Simulation summary

At the revTPSS level, cubic B₃InP₄ (P4̄3m) shows a cell volume (8 atoms) of 118.3 Å³. At the PET-OMat-S+D3(BJ) (machine-learned potential) level, rhombohedral Sc₂Se₃ (scandium(III) selenide) (R3̄m) shows a cell volume (hexagonal axes, Z = 3) of 351.8 Å³ and a volume per atom of 23.45 Å³. According to GAM, tetragonal LiPSr (P4/nmm) has a cell volume (Z = 2) of 132.8 Å³. At the PET-MAD-S 1.6 (machine-learned potential) level, monoclinic CdLi₂Se₃SiTe (Cm) shows a cell volume of 406.0 Å³ and a number of atoms in the cell of 16.